{"compound": "Cd4SnGe2SiAs8", "space_group": "P2", "method": "AMSET (on HSE06's bands)", "photodiode electron mobility μ_n [cm² V⁻¹ s⁻¹]": 5616.4, "μ_p in the photodiode [cm² V⁻¹ s⁻¹]": 421.9}